Simulation summary

| compound | symmetry | theory | remark | result |
|---|---|---|---|---|
| zinc-blende InP | #216 | GGA-PBEsol | - | cell volume 202.7 Å³; number of formula units Z 4; volume per atom 25.33 Å³ |
| SrMgPd₂ | #166 | HISS | - | cell volume (hexagonal axes) 280.4 Å³; number of formula units Z 3 |
| SiGe | #82 | GFN1-xTB (tight binding) | - | cell volume 461.9 Å³; number of formula units Z 10 |
| In2Ga2Se3Te | P3m1 | DFT-LDA | - | cell volume 441.8 Å³; number of formula units Z 2 |
| InAlO₃ | #194 | GGA-PBEsol | - | cell volume (Z = 2) 109.3 Å³; volume per atom 10.93 Å³ |
| Ti₂GeO₆ | #5 | GGA-PBEsol | doubtful | cell volume 307.7 Å³; number of formula units Z 2; volume per atom 17.09 Å³ |
| Cs₄Cr₆S₇ | #38 | r2SCAN+rVV10 | - | cell volume 900.0 Å³; number of atoms in the cell 34 |
| Zr2GaGeN | P3m1 | r²SCAN | - | cell volume 80.60 Å³; number of formula units Z 1 |
| Mg₄Sn₃GeN₈ | #1 | SOGGA | - | cell volume 212.6 Å³; number of formula units Z 1; volume per atom 13.29 Å³ |
| Ta₅Ag | #10 | HSEsol | - | cell volume 104.9 Å³; number of atoms in the cell 6; volume per atom 17.48 Å³ |
| ScNi₄Cu | #216 | HSE | - | cell volume (24 atoms) 295.8 Å³ |
| Li₅AgCu₄ | #65 | PET-MAD-S 1.6 (machine-learned potential) | - | cell volume 273.3 Å³; number of formula units Z 2 |